Simulation summary

- Ni9NbSi2 (space group P4/mmm), Pd_Ni center (site 1 of 4), 1/36 substitution: PBEsol density of states within about 0.4 eV of the Fermi level 0.533 states/eV per atom
- Mo2Ti2SSe7 (space group P3m1): r²SCAN+D3(BJ) density of states within about 0.4 eV of the Fermi level 0.267 states/eV per atom
- SnPtTi6 (space group Pm-3), Zn_Pt center, 1/4 substitution: rev-vdW-DF2 density of states within about 0.4 eV of the Fermi level 1.169 states/eV per atom
- NbTa2Si3C6 (space group P3m1): r²SCAN+SOC density of states within about 0.4 eV of the Fermi level 0.202 states/eV per atom
- Ta2Y2C3 (space group P-1): PBEsol density of states within about 0.4 eV of the Fermi level 0.441 states/eV per atom
- TaNbWAl9 (space group Fmm2): HSE06 density of states within about 0.4 eV of the Fermi level 0.246 states/eV per atom
- tetragonal Nb4N3: PBEsol+SOC density of states within about 0.4 eV of the Fermi level 0.405 states/eV per atom
- Ir2USi2 (space group I4/mmm), Hf_U center, 1/6 substitution: PBEsol+SOC density of states within about 0.4 eV of the Fermi level 1.078 states/eV per atom, net spin moment of the cell 1.825 μB, largest spin moment on one atom 1.310 μB, largest orbital moment on one atom, in size 1.775 μB
- AlCu2S3 (space group Cm): PBEsol density of states within about 0.4 eV of the Fermi level 0.508 states/eV per atom
- RuMoTa4C2N4 (space group Cm), +1% (001) biaxial strain: LAK density of states within about 0.4 eV of the Fermi level 0.400 states/eV per atom
- Cu2Au7 (space group P-62m), V_Au[0] center (11-fold site), 27-atom host supercell: HSE06 (remark: doubtful) density of states within about 0.4 eV of the Fermi level 0.264 states/eV per atom
- Ni2Lu3O6 (space group I4/mmm): PBEsol+SOC density of states within about 0.4 eV of the Fermi level 0.290 states/eV per atom
- MnTa4P (space group P4/mcc): PBEsol density of states within about 0.4 eV of the Fermi level 0.941 states/eV per atom
- MgZn2-type Ag2K: PBEsol density of states within about 0.4 eV of the Fermi level 0.299 states/eV per atom
- Sb2AsSe (space group C2/m): HSE06 (remark: doubtful: the cells may differ in a second way, such as a distortion that only some of them made, so their differences needn't come from the stated change) density of states within about 0.4 eV of the Fermi level 0.436 states/eV per atom
- MoSn3Se2Te6 (space group P3m1): TASK density of states within about 0.4 eV of the Fermi level 0.411 states/eV per atom
- La8Ge5Sb (space group I-4), neutral La vacancy (3-fold site), 28-atom cell: optB86b-vdW (remark: doubtful) density of states within about 0.4 eV of the Fermi level 0.619 states/eV per atom
- AlZnIr2Mn2Ti2 (space group P-4m2), V_Ti[0] center (site 2 of 2), 32-atom host supercell: r²SCAN+rVV10 density of states within about 0.4 eV of the Fermi level 0.558 states/eV per atom, spin polarisation near the Fermi level 6.85 %, net spin moment of the cell 31.46 μB, largest spin moment on one atom 4.005 μB
- Nb2TaSi6 (space group I2_12_12_1), ordered I212121 structure with 67% unlike-atom pairs: r²SCAN+rVV10 density of states within about 0.4 eV of the Fermi level 0.295 states/eV per atom, energy relative to the C222 order 0.047 meV/atom
- Al4Ir5RuMo2 (space group I4/mmm): r2SCAN density of states within about 0.4 eV of the Fermi level 0.286 states/eV per atom
- NbMo2VS8 (space group Cm), neutral vanadium on the molybdenum site (site 1 of 2), 24-atom host supercell: rVV10 density of states within about 0.4 eV of the Fermi level 0.600 states/eV per atom, spin polarisation near the Fermi level -5.17 %, net spin moment of the cell 1.71 μB, largest spin moment on one atom 0.481 μB
- CuPSe (space group Pnma), in the CuPS lattice: PBEsol density of states within about 0.4 eV of the Fermi level 0.196 states/eV per atom
- SnAgSr2 (space group C2): r²SCAN+D3(BJ)-ATM density of states within about 0.4 eV of the Fermi level 0.621 states/eV per atom
- SnAgAu4 (space group C2/m): PBEsol density of states within about 0.4 eV of the Fermi level 0.269 states/eV per atom